DFT results

* LaZn3P3 (P63/m): r2SCAN meta-GGA mean Bader basin volume (La) 21.1 Å³, mean Bader basin volume (Zn) 16.1 Å³, mean Bader basin volume (P) 26.5 Å³
* ZrCs2O3 (Cmcm): HSE06 hybrid DFT calculated widest gap near the Fermi level 5.444 eV, calculated gap between filled and empty levels 5.444 eV
* PbCN2 (Pnma), conduction electrons: r2SCAN + spin-orbit coupling Seebeck coefficient at 300 K (doping 1e+18 per cm³) -494 μV/K, Seebeck coefficient at 300 K (doping 1e+19 per cm³) -299 μV/K, Seebeck coefficient at 300 K (doping 1e+20 per cm³) -124 μV/K, Seebeck coefficient at 300 K (doping 1e+21 per cm³) -27 μV/K
* orthorhombic perovskite GaGdO3: r2SCAN meta-GGA Neel temperature 4.9 K, mean field temperature 6.9 K, Curie Weiss temperature -6.7 K, magnon bandwidth 0.55 meV, fastest magnon speed 0.17 km/s
* Sn3WP6O24 (R3): r2SCAN meta-GGA electron effective mass 19.00 electron masses
* Ga2Ru2V3 (R-3m): r2SCAN meta-GGA electrons per atom (filled shells, Ga 4p) 2.4, band centre from the Fermi level (filled shells, Ga 4p) -3.85 eV
* MgCdSe2 (P-4m2), -1.5% biaxial strain in the (100) plane: PET-OMat-S (machine-learned potential) energy relative to the unstrained cell 2.880 meV/atom, mean in-plane stress, positive in tension -1.080 GPa
* VCrAsO6 (P4_2nm): r2SCAN+U nearest neighbours (As–O) 1.84 Å, nearest neighbours (V–O) 1.91 Å, nearest neighbours (Cr–O) 1.95 Å
* ZrAs2O6F2 (P-3m1): HSE06+D3 calculated smallest direct gap 5.874 eV
* Al4SbAs3 (P-43m), Sb-on-Al antisite defect: DD-RSH-CAM transition level above valence band (+2/+1) 0.88 eV, transition level below conduction band (+2/+1) 0.60 eV
* ZnMgSe2 (Pmn2_1): r2SCAN+rVV10 volume 24.2 Å³ per atom
* zircon-type HfSiO4, complex formed by a substitutional N impurity at the O site and H in an interstitial position: HSE06 hybrid DFT (remark: N_O–H_i(-2) is lower with its parts further apart) transition level above valence band (0/-2) 6.03 eV, transition level below conduction band (0/-2) 1.21 eV